Compound & Symmetry & System & Method & E$_{A}$ − E$_{V}$ of the dopant [eV] & Deepest defect transition level, from the nearer of the VBM and CBM [eV] \\
\hline
WZ aluminum arsenide & - & Ge on the As site & r2SCAN, against HSE06's band edges & 0.26 & 0.26 \\
hexagonal Ca$_{9}$Sb$_{2}$(BO$_{3}$)$_{3}$As & #193 & N on the O site & r2SCAN, against HSE06's band edges & 0.66 & 0.66 \\